Simulation summary

With DFT (PBE), we obtain for Cd4S2SeTe (P3m1, No. 156) a unit cell volume (8 atoms) of 233.2 Å³.
Calculations on titanium vanadium silicide (TiVSi4) (Amm2, No. 38) with DFT (PBE) yield a unit cell volume of 164.5 Å³ and a number of formula units Z of 2.
Calculations on CaFeO2Cl (C2/m, No. 12) with r2SCAN meta-GGA (remark: not the ground state) yield a unit cell volume (Z = 4) of 326.5 Å³ and a volume per atom of 16.33 Å³.
Calculations on barium copper bismuth telluride (BaCuBiTe3) (P2_1/m, No. 11) with HSE06 hybrid DFT yield a unit cell volume of 406.5 Å³, a number of atoms in the cell of 12 and a volume per atom of 33.88 Å³.
With r2SCAN meta-GGA, we obtain for BaHfTi3N5 (Cmcm) a unit cell volume (40 atoms) of 522.8 Å³ and a volume per atom of 13.07 Å³.
Calculations on C54 titanium disilicide (Fddd, No. 70) with PBE+D3 yield a unit cell volume of 325.4 Å³ and a number of atoms in the cell of 24.
Calculations on strontium antimonide (SrSb) (P6_3/mmc, No. 194) with BLYP yield a unit cell volume (4 atoms) of 159.6 Å³.
With rVV10, we obtain for cadmium tin oxide (CdSn3O4) (Amm2, No. 38) a unit cell volume (16 atoms) of 293.1 Å³ and a volume per atom of 18.32 Å³.
Calculations on LaB6 (Pm-3m) with HSE06+D3 yield a unit cell volume of 69.02 Å³ and a number of atoms in the cell of 7.
With DFT (PBEsol), we obtain for RuAl2 (P-3m1) a unit cell volume (3 atoms) of 44.19 Å³.
With DFT (PBEsol), we obtain for potassium silver fluoride (K2AgF3) (P-3m1, No. 164) a unit cell volume of 102.3 Å³ and a number of atoms in the cell of 6.
Calculations on gallium titanium vanadium selenide (GaTi3VSe8) (R3m, No. 160) with r2SCAN meta-GGA yield a unit cell volume (hexagonal axes) of 853.3 Å³ and a number of atoms in the cell of 39.
Calculations on glaserite-type K3LuV2O8 with r2SCAN meta-GGA yield a unit cell volume of 223.2 Å³, a number of atoms in the cell of 14 and a volume per atom of 15.94 Å³.
With MACE-MPA-0 (machine-learned potential), we obtain for MoFeCo3Cu3 (P-4m2) a unit cell volume of 95.03 Å³, a number of formula units Z of 1 and a volume per atom of 11.88 Å³.
With PET-MAD-S 1.6 (machine-learned potential), we obtain for Hf2SeSF4 (P4/mmm, No. 123) a unit cell volume (16 atoms) of 340.3 Å³ and a volume per atom of 21.27 Å³.
With DFT (PBEsol), we obtain for CdHg3S3Se (P1, No. 1) a unit cell volume of 209.5 Å³ and a number of formula units Z of 1.
Calculations on HfZr3N4 (R-3m) with DFT (PBEsol) yield a unit cell volume (hexagonal axes) of 280.6 Å³, a number of formula units Z of 3 and a volume per atom of 11.69 Å³.
Calculations on cesium tetrafluoridobromate(III) (C2/m, No. 12) with HSE06 hybrid DFT yield a unit cell volume (12 atoms) of 258.6 Å³.
Calculations on strontium nickel antimonide (SrNi5Sb3) (Cmcm, No. 63) with r2SCAN meta-GGA yield a unit cell volume of 639.4 Å³ and a number of atoms in the cell of 36.
Calculations on intermetallic PdAg4Cd2In (R-3m, No. 166) with DFT (PBE) yield a unit cell volume (hexagonal axes) of 453.6 Å³, a number of atoms in the cell of 24 and a volume per atom of 18.90 Å³.
Calculations on intermetallic FeNiAl2 (P4/mmm, No. 123) with SCAN+rVV10 yield a unit cell volume of 45.39 Å³, a number of atoms in the cell of 4 and a volume per atom of 11.35 Å³.
With SCAN, we obtain for NaSrHfNbO6 (F-43m, No. 216) a unit cell volume of 520.4 Å³, a number of atoms in the cell of 40 and a volume per atom of 13.01 Å³.
Calculations on zinc tin oxide (ZnSnO2) (I4mm, No. 107) with DFT-LDA yield a unit cell volume of 123.6 Å³ and a number of formula units Z of 2.
With mBEEF, we obtain for strontium gallium tantalum oxide (SrGaTaO5) (C2/c, No. 15) a unit cell volume of 441.7 Å³ and a number of formula units Z of 4.